First-principles data

## YCa₇ (space group Fm3̄m, #225)
r²SCAN results
energy above hull: 53 meV/atom
cohesive energy: 2.29 eV/atom
states at Fermi level: 0.68 per eV per atom
unenhanced Sommerfeld coefficient: 12.80 mJ/(mol K²)
density: 1.85 g/cm³

## Sc6Fe16Ga7 (space group Fm-3m)
a learned potential, quasi-harmonic to first order, at constant pressure, without any electrons' part, on a structure that the potential relaxed and DFT didn't results
heat capacity at constant pressure at 300 K by a learned potential: 684 J/(mol K)

## In₂MgSrBa₂ (space group Pmc2₁, #26)
r²SCAN results
energy above hull: 69 meV/atom
cohesive energy: 2.43 eV/atom
states at Fermi level: 1.05 per eV per atom
unenhanced Sommerfeld coefficient: 14.82 mJ/(mol K²)
density: 4.53 g/cm³

## HfSc₅Sb₆ (space group C2/m, #12)
r2SCAN+rVV10 results
energy above hull: 11 meV/atom
cohesive energy: 4.75 eV/atom
states at Fermi level: 0.24 per eV per atom
unenhanced Sommerfeld coefficient: 6.7 mJ/(mol K²)
density: 6.31 g/cm³
formation energy with spin-orbit coupling: -1.040 eV/atom

## V2Fe2Au (space group P4/mbm)
r²SCAN results
energy above hull: 226 meV/atom
cohesive energy: 4.33 eV/atom
states at Fermi level: 0.68 per eV per atom
unenhanced Sommerfeld coefficient: 8.00 mJ/(mol K²)
density: 9.97 g/cm³
formation energy with spin-orbit coupling: 0.077 eV/atom

## Ca2MnRh4P3 (space group P-4m2)
r²SCAN results
energy above hull: 30 meV/atom
cohesive energy: 4.90 eV/atom
states at Fermi level: 0.35 per eV per atom
unenhanced Sommerfeld coefficient: 8.3 mJ/(mol K²)
density: 6.57 g/cm³

## SnAg₂SeS₂ (space group Cmc2₁, #36)
r2SCAN+rVV10 results
vibrational entropy (50 K): 62.4 J/(mol K)
vibrational entropy (100 K): 119.4 J/(mol K)
vibrational entropy (200 K): 201.6 J/(mol K)
vibrational entropy (298 K): 256.2 J/(mol K)
vibrational entropy (600 K): 357.0 J/(mol K)
vibrational entropy (1000 K): 432.6 J/(mol K)

## VZrCr₂O₆ (space group R3, #146)
r2SCAN, quasi-harmonic to first order, at constant pressure, with the electrons' part, if any results
heat capacity at constant pressure at 300 K by r2SCAN: 189 J/(mol K)

## pyrite-type MgO₂
r²SCAN results
mean linear thermal expansion coefficient at 300 K: 8.067 10⁻⁶/K
mean Grüneisen parameter at 300 K: 1.131
heat capacity at constant pressure at 300 K: 53.52 J/(mol K)
entropy at 298.15 K: 40.89 J/(mol K)

## Fe₂ScGeC (space group Cmcm, #63)
r²SCAN results
energy above hull: 59 meV/atom
cohesive energy: 5.28 eV/atom
states at Fermi level: 0.32 per eV per atom
unenhanced Sommerfeld coefficient: 3.80 mJ/(mol K²)
density: 6.14 g/cm³

## MoSnO₂ (space group P2/c, #13)
r2SCAN+U+rVV10 results
specific heat at 300 K: 0.339 J/(g K)
electrons part of heat capacity: 0.4 J/(mol K)

## In₅Zr₄Mg (space group P4/mmm, #123)
r²SCAN results
energy above hull: 50 meV/atom
cohesive energy: 4.01 eV/atom
states at Fermi level: 0.52 per eV per atom
unenhanced Sommerfeld coefficient: 12.4 mJ/(mol K²)
density: 7.26 g/cm³